We ran r²SCAN+rVV10 on MgAl2Te4 (I-42m) (at 300 K) and found that its frequency below which heat is carried (50%) is 43 cm-1 and its frequency below which heat is carried (90%) is 81 cm-1.
We ran r2SCAN on AlRuBiLaO6 (R3, no. 146) and found that its volume is 12 Å³ per atom.